the RPA on the rivals' mixture (on r2SCAN's orbitals) run on Sr4S3 (R-3m) finished: energy relative to the competing phase assemblage in the random-phase approximation = 52 meV per atom